DFT results

## Li<sub>2</sub>AgGeF<sub>8</sub> in Cmmm
r2SCAN meta-GGA results
calculated bandgap: 1.32 eV

## K<sub>2</sub>(N<sub>3</sub>)Br in P4/mbm
HSE06 hybrid DFT results
calculated bandgap: 5.06 eV

## TlNdS<sub>2</sub> in R-3m
r2SCAN+rVV10 results
remark: 4f levels left out
calculated bandgap: 1.77 eV

## ZrNbAs in I4/mmm
r2SCAN meta-GGA results
calculated bandgap: 0.00 eV

## CdZn<sub>4</sub>Se<sub>4</sub>Te in R3m, under biaxial strain of -1.6% in the (11-20) plane
HSE06 hybrid DFT results
calculated bandgap: 0.68 eV

## BaFeCoP2 in I-4m2
HSE06 hybrid DFT results
calculated bandgap: 0.00 eV

## NbRu<sub>4</sub>Mo<sub>5</sub> in P4/mmm
HSE06 hybrid DFT results
calculated bandgap: 0.00 eV

## FeNiP in P-62m
DFT (PBEsol) results
calculated bandgap: 0.00 eV

## LiAg<sub>6</sub>Al in P4/mmm
DFT (PBEsol) results
calculated bandgap: 0.00 eV

## Na<sub>3</sub>AcBi<sub>2</sub>S<sub>6</sub> in C2/m
HSE06 hybrid DFT results
calculated bandgap: 3.05 eV

## Tl<sub>3</sub>CeSb<sub>2</sub>Se<sub>6</sub> in C2/m
HSE06 hybrid DFT results
calculated bandgap: 1.13 eV

## Y<sub>2</sub>GaP in Cmcm
HSE06 hybrid DFT results
calculated bandgap: 0.00 eV

## CaPt3Ga4 in P4/mmm
r2SCAN meta-GGA results
calculated bandgap: 0.00 eV

## CH<sub>3</sub>N<sub>3</sub>O<sub>2</sub>S in P-1, uniaxial strain ∥ [001]: +1%
DFT-LDA results
calculated bandgap: 4.22 eV

## SrPb<sub>5</sub>Te<sub>6</sub> in C2/m, under biaxial strain of +4.5% in the (010) plane, other dimensions fixed
r2SCAN+rVV10 results
calculated bandgap: 1.41 eV

## Li<sub>4</sub>P<sub>2</sub>O<sub>7</sub> (tetralithium diphosphate) in P2<sub>1</sub>/c
HSE06 hybrid DFT results
calculated bandgap: 7.74 eV